| Formula | Space group | System | Method | Remark | Result | expt. |
|---|---|---|---|---|---|---|
| Pt2Mo-type Ni₂Mo(110) | - | - | RPBE | - | DFT-RPBE adsorption energy E_ads of H -0.56 eV; DFT-RPBE adsorption energy E_ads of S -2.124 eV; RPBE adsorption energy of H relative to that of S 1.57 eV | - |
| K7O2I2Cl | I4/mmm | - | r2SCAN+rVV10 shifted to the HSE06 gap | - | theoretical absorption threshold measured from the band-gap energy 0.14 eV; direct-transition absorption onset at α = 10 × 10⁴ cm⁻¹ 5.23 eV; optical absorption coefficient for vertical transitions at a wavelength of 589 nm 0.00 per μm; ideal PCE at 0.5 μm absorber thickness (direct transitions only) 10.0 % | - |
| Pm3̄m PrMg(100) deposited on Im3̄m Fe(100), coincidence cell 4 | - | - | r2SCAN+rVV10 | - | work of separation W_sep 2.24 J m⁻²; closest atomic contact across the interface 2.63 Å; contact potential difference Φ(PrMg) − Φ(Fe) -1.22 eV | - |
| AgScAs₂ | P4/nmm, no. 129 | - | r²SCAN | - | imaginary part of the interband dielectric function at 0.5 eV 38; imaginary part of the interband dielectric function at 0.75 eV 22; imaginary part of the interband dielectric function at 1 eV 17; imaginary part of the interband dielectric function at 1.25 eV 16; imaginary part of the interband dielectric function at 1.5 eV 18; imaginary part of the interband dielectric function at 2 eV 21 | - |
| PdCs₂Cl₄ | P4/mmm, no. 123 | - | r2SCAN+rVV10 | without LO-TO splitting | highest-frequency Γ mode without LO–TO splitting 315 1/cm | - |
| Rh₂Fe | I4/mmm, no. 139 | - | PBEsol+DMFT at 600 K with a fixed double counting | - | magnetic-ion character at the poorer band edge in DMFT, set to 0 if gapless or if a wide band determines the gap 0.00 %; mean long-time local moment on iron in dynamical mean-field theory 2.32 Bohr magnetons | - |
| α-As2Te3 | C2/m | Pb substituting for Te (site 3 of 3), 1 in 18 | r2SCAN+rVV10 | - | substitutional energy 0.48 eV | - |
| MnSr₂Si₂O₇ melilite | - | - | r2SCAN+U | - | incompressibility 91 GPa | - |
| Al₂U | Fd3̄m, no. 227 | - | LDA | - | DOS within ~0.2 eV of EF 1.837 states/eV per atom; electron spin polarization in an energy window around EF 20.24 %; maximum atom-resolved spin moment 1.261 Bohr magnetons | - |
| delafossite AlCuO₂ | R3̄m, no. 166 | - | r2SCAN0 | - | theoretical Eg 4.50 eV | - |
| DyNiAl4 | Cmcm | - | r²SCAN | - | Dy 5d contribution to N(EF) in states per eV per Dy atom 0.52; Ni 3d contribution to N(EF) in states per eV per Ni atom 0.27; Al 3p contribution to N(EF) in states per eV per Al atom 0.22 | - |
| SrVO₃/InGaP₂(110) | - | - | r2SCAN with HSE06 band edges | this method failed its lab check | φBn 0.44 eV; φBp 1.29 eV | - |
| PtNi | I4/mmm, no. 139 | - | r²SCAN | - | theoretical Eg 0.00 eV | Pt0.5Ni0.5 (alloy, disordered fcc, Fm-3m): band gap = 0 eV (a metal, no gap) |
| Pt₃TaS₄Se₄ | P3m1, no. 156 | bromine replacing sulfur (site 4 of 4), 1-in-12 replacement | MS1 | doubtful: it includes the strain energy of another functional's geometry | substitutional energy -0.06 eV | - |
| ordered GaP₀.₅As₀.₅ | P2₁/m, no. 11 | neutral missing gallium atom (next to 1 As, 1 Ga and 2 P), 32-atom supercell | r²SCAN | - | mean outward displacement of first-shell atoms from the defect site 0.034 Å; maximum host-atom displacement 0.574 Å | - |
| C₅H₈N₆OS₂ | P1̄, no. 2 | - | r2SCAN+rVV10 | - | energy above the convex hull 181 meV per atom; cohesive energy 4.45 eV per atom; crystal density 1.65 g/cc | - |